Simulation summary

Within a learned potential, on a structure that the potential relaxed and DFT didn't, triclinic MgH10SO8 (No. 1) is found to have a volume by a learned potential, on a structure that it relaxed and DFT didn't of 8.68 Å³ per atom, a formation energy by a learned potential, on a structure that it relaxed and DFT didn't of -1.373 eV per atom and an energy above rivals by a learned potential, on a structure that it relaxed and DFT didn't of 42 meV per atom.